Simulation summary

According to r2SCAN, Co3As (Cmcm) has a DOS at the Fermi level of 0.52 per eV per atom.
At the r2SCAN level, Ni2IrSn (P4/mmm) shows a DOS at the Fermi level of 0.57 per eV per atom.
According to r2SCAN, ErRhGa (Pnma) has a DOS at the Fermi level of 0.53 per eV per atom.
According to r2SCAN, Ir2Sr3Ge4 (C2/m) has a DOS at the Fermi level of 0.51 per eV per atom.